Simulation summary

Compound & Space group & Functional & Remark & Result \\
\hline
NiPd₅S & P4/mmm & r²SCAN & - & unit cell volume (Z = 1) 103.8 Å³ \\
B2Cl3I3 & Pm & optB86b-vdW & - & unit cell volume 261.8 Å³; number of formula units Z 1; volume per atom 32.72 Å³ \\
Rb₃TiCl₄F₂ & I4/mmm & r²SCAN+U+rVV10 & - & unit cell volume (Z = 2) 549.4 Å³ \\
CoNiAs & F4̄3m & MACE-MPA-0 (machine-learned potential) & - & unit cell volume 159.5 Å³; number of formula units Z 4; volume per atom 13.29 Å³ \\
Au₆In₅ & C2/m & r²SCAN & - & unit cell volume (22 atoms) 465.6 Å³ \\
CaMgAsH & P4/nmm & r²SCAN+rVV10 & - & unit cell volume (8 atoms) 145.0 Å³ \\
Cu₂HgGeSe₂S₂ & C2 & r²SCAN & - & unit cell volume (Z = 2) 343.5 Å³ \\
Sc₃Ir₃SnP₂ & P6̄2m & r²SCAN & - & unit cell volume 147.7 Å³; number of atoms in the cell 9; volume per atom 16.41 Å³ \\
BaCoTeO6 & P312 & r²SCAN+U & - & unit cell volume 129.6 Å³; number of atoms in the cell 9 \\
WMo₃N₄ & P2/m & PBE & - & unit cell volume (8 atoms) 80.96 Å³ \\
AgCuZnSiSe₄ & I4̄ & PET-OMat-S (machine-learned potential) & - & unit cell volume (16 atoms) 373.6 Å³ \\
HfCuGeSi & P4/nmm & OFR2 & - & unit cell volume 123.0 Å³; number of atoms in the cell 8 \\
ScAuSi & F4̄3m & r²SCAN & - & unit cell volume (12 atoms) 233.9 Å³ \\
Mg2NiWO6 & R3 & r²SCAN+U+rVV10 & - & unit cell volume (hexagonal axes, Z = 3) 310.2 Å³ \\
MgY2Ge2 & P4/mbm & LDA & - & unit cell volume (10 atoms) 211.7 Å³; volume per atom 21.17 Å³ \\
Co₅Si & P4/mmm & r²SCAN & - & unit cell volume 128.6 Å³; number of atoms in the cell 12 \\
SiPd & F4̄3m & r²SCAN & - & unit cell volume (Z = 4) 158.5 Å³ \\
pyrochlore Pb₂Eu₂O₇ & - & r²SCAN & - & unit cell volume 1254 Å³; number of formula units Z 8; volume per atom 14.25 Å³ \\
HfZr₂In₃ & Cmmm & r²SCAN & - & unit cell volume (Z = 2) 260.8 Å³ \\
NbBC & P6̄m2 & PET-OMAD-S (machine-learned potential) & - & unit cell volume 108.9 Å³; number of atoms in the cell 12; volume per atom 9.076 Å³ \\
zinc-blende GaSb & - & MACE-MPA-0+D3(BJ) (machine-learned potential) & - & unit cell volume 229.8 Å³; number of atoms in the cell 8; volume per atom 28.72 Å³ \\
Ti2CrWC4 & R-3m & PBE & - & unit cell volume (hexagonal axes) 234.2 Å³; number of formula units Z 3; volume per atom 9.760 Å³ \\
Cs₂LiOs₂O₆ & R3̄ & SevenNet-l3i5 (machine-learned potential) & doubtful: it relaxed to a cell whose proportions differ from the given one's by over 8% & unit cell volume (hexagonal axes, Z = 3) 884.7 Å³; volume per atom 26.81 Å³ \\
PdFe8 & I4/mmm & r²SCAN+rVV10 & - & unit cell volume (Z = 2) 217.2 Å³ \\